Simulation summary

compound  symmetry  functional  reflectivity at 450 nm [%]  reflectivity at 550 nm [%]  reflectivity at 633 nm [%]  reflectivity at 650 nm [%]
ZrRhP  P2_1/m  DFT-r2SCAN  50  54  53  53
Sc2CoPd  P4/mmm  DFT-r2SCAN  46  38  44  46